DFT results

Crystal	Symmetry	Theory	Atomic volume [Å3/atom]
Ti4Ru7Sb6	Im-3m, no. 229	DFT-r2SCAN	17